DFT results

Crystal; Space group; System; Theory; Ionization energy of the lowest-energy surface (HSE06) [eV]; Surface EA (HSE06) [eV]
Zr2ON2; C2/m; (20-1) surface; HSE06, as a correction to r2SCAN+rVV10; 6.79; 3.91